Computed values

r2SCAN run on AgZn2AlS4 [I-42m, #121] finished: isochoric heat capacity C_V at T = 50 K = 51.2 J/(mol K), isochoric heat capacity C_V at T = 100 K = 101.6 J/(mol K), isochoric heat capacity C_V at T = 200 K = 156.8 J/(mol K), isochoric heat capacity C_V at T = 298 K = 177.6 J/(mol K), isochoric heat capacity C_V at T = 600 K = 193.6 J/(mol K), isochoric heat capacity C_V at T = 1000 K = 197.6 J/(mol K)